vdW-DF-cx run on MgIr3 (Imm2) finished: volume of the unit cell (Z = 2) = 115.2 Å³
LDA run on PtNiAl3 (P3m1) finished: unit cell volume (Z = 1) = 72.16 Å³
GGA-PBEsol run on MgNi2Al (P63/mmc) finished: cell volume V = 109.3 Å³, number of formula units Z = 2
OFR2 run on orthorhombic GeS₂ (No. 43) finished: cell volume (Z = 24) = 1849 Å³
r²SCAN+rVV10 run on hexagonal MgAg₆Sn (No. 187) finished: cell volume V (Z = 1) = 142.9 Å³, volume per atom = 17.86 Å³
r²SCAN+rVV10 run on tetragonal LaRhPtSi₂ (No. 129) finished: unit cell volume = 177.2 Å³, number of atoms in the cell = 10, volume per atom = 17.72 Å³
revTPSS run on monoclinic Rb₄AuBr₂Cl (No. 10) finished: unit-cell volume (8 atoms) = 334.7 Å³
HSE run on rhombohedral Cs₄BeP₂ (No. 166) finished: cell volume (hexagonal axes, Z = 3) = 859.1 Å³, volume per atom = 40.91 Å³